DFT results

SnSi2 [P-1]
functional: DFT-PBEsol
cell volume (6 atoms): 145.4 Å³

CdGa4P4Se [R3m, #160]
functional: PET-OMat-S+D3(BJ) (machine-learned potential)
cell volume V (hexagonal axes, Z = 3): 647.0 Å³
volume per atom: 21.57 Å³